Calculated properties

## Be2Cd2SeTe3 in Amm2
MACE-MPA-0+D3(BJ) (machine-learned potential) results
cell volume: 422.8 Å³
number of formula units Z: 2
volume per atom: 26.43 Å³

## orthorhombic ZrWB₂ (zirconium tungsten boride) in Amm2
PBE results
cell volume V (8 atoms): 94.16 Å³
volume per atom: 11.77 Å³

## hexagonal ErTi₂B₆ (erbium titanium boride) in P6/mmm
PBE results
conventional cell volume: 85.59 Å³
number of atoms in the cell: 9

## tetragonal LaHf₂Ga₂ intermetallic in I4/mmm
r2SCAN+rVV10 results
volume of the conventional unit cell (10 atoms): 230.4 Å³

## Cd3PI3 in Pm
PBEsol results
unit cell volume: 246.0 Å³
number of atoms in the cell: 7

## orthorhombic ruthenium(IV) sulfide in Pnnm
PET-OMAD-S+D3(BJ) (machine-learned potential) results
cell volume: 87.45 Å³
number of atoms in the cell: 6

## tetragonal Au₅HCl₄ in I4/mmm
rVV10 results
conventional cell volume (Z = 2): 486.9 Å³

## tetragonal Sr₄ZnMg intermetallic in P4/mmm
HSE06 results
cell volume V: 246.6 Å³
number of formula units Z: 1

## C5H4Br2OS2 in C2/c
rVV10 results
cell volume V: 823.1 Å³
number of atoms in the cell: 56

## SnZnGe2N4 in Cm
PBEsol results
volume of the unit cell: 213.3 Å³
number of formula units Z: 2
volume per atom: 13.33 Å³

## ZrHg5Cd3 in I4mm
r2SCAN+rVV10 results
cell volume V (18 atoms): 387.9 Å³

## tetragonal WIr₄ intermetallic in I4/m
PBEsol results
unit-cell volume: 143.2 Å³
number of formula units Z: 2

## orthorhombic Ti₃GaAl₂ intermetallic in Cmmm
PET-OMAD-S (machine-learned potential) results
cell volume (Z = 2): 186.2 Å³

## monoclinic MoSTe in Cm
PET-OMAD-S+D3(BJ) (machine-learned potential) results
unit-cell volume (18 atoms): 356.1 Å³

## Mn3Ni in P63/mmc
MEAM (force field) results
unit cell volume: 96.84 Å³
number of formula units Z: 2

## orthorhombic NbCuAl intermetallic in Imma
r2SCAN+rVV10 results
unit cell volume: 172.8 Å³
number of atoms in the cell: 12